Simulation summary

We ran DFT-PBE on SnGeSSe [R3m] and found that its cell volume V (hexagonal axes) is 293.3 Å³ and its number of formula units Z is 3.
We ran SevenNet-0 (machine-learned potential) on Sn3N2P2 [P21/m] (remark: doubtful: it relaxed to a cell whose proportions differ from the given one's by over 8%) and found that its unit cell volume is 312.5 Å³, its number of formula units Z is 2 and its volume per atom is 22.32 Å³.
When La9ErO15 [P1] is calculated with DFT-HSE06, the unit cell volume (Z = 1) is 400.3 Å³.
We ran MEAM (force field) on FeNi4 [C2/m] and found that its unit cell volume is 111.9 Å³ and its number of formula units Z is 2.